Simulation summary

crystal & space group & method & result \\
\hline
cubic SrN$_{2}$O$_{6}$ & Pa$\bar{3}$ & GGA-PBEsol & unit cell volume 465.5 Å³; number of atoms in the cell 36 \\
tetragonal PaCo$_{2}$Ir intermetallic & P4/mmm & r²SCAN & unit cell volume (Z = 1) 59.80 Å³ \\
rhombohedral copper nickel germanide (CuNiGe$_{4}$) & R$\bar{3}$m & GGA-PBEsol & unit cell volume (hexagonal axes) 286.6 Å³; number of atoms in the cell 18; volume per atom 15.92 Å³ \\
Y3Ir2Cu & P4/mmm & BLYP & unit cell volume (6 atoms) 127.1 Å³; volume per atom 21.19 Å³ \\
tetragonal Tm$_{2}$Cu$_{2}$Hg intermetallic & P4/mbm & r²SCAN & unit cell volume (Z = 2) 195.9 Å³; volume per atom 19.59 Å³ \\
hexagonal magnesium platinum gallium germanide (Mg$_{4}$Pt$_{2}$GaGe) & P$\bar{6}$m2 & SevenNet-l3i5 (machine-learned potential) & unit cell volume 144.7 Å³; number of atoms in the cell 8; volume per atom 18.08 Å³ \\
tetragonal Eu$_{3}$ScPt$_{4}$ intermetallic & P4/mmm & HSE & unit cell volume 176.7 Å³; number of atoms in the cell 8 \\
Ge2STe & Cm & GGA-PBE & unit cell volume 196.5 Å³; number of formula units Z 2 \\
hexagonal PtIr$_{2}$Cu$_{3}$ intermetallic & P$\bar{6}$m2 & HSE & unit cell volume 80.44 Å³; number of formula units Z 1; volume per atom 13.41 Å³ \\
hexagonal zirconium iron silicide (Zr$_{2}$Fe$_{9}$Si$_{8}$) & P6/mmm & r²SCAN & unit cell volume 244.3 Å³; number of formula units Z 1; volume per atom 12.86 Å³ \\
Tb3Fe5O12 & Ia-3d & r2SCAN+D3 & unit cell volume (Z = 8) 1882 Å³; volume per atom 11.76 Å³ \\
rock-salt SnSb & - & GGA-PBEsol & unit cell volume 225.7 Å³; number of atoms in the cell 8; volume per atom 28.21 Å³ \\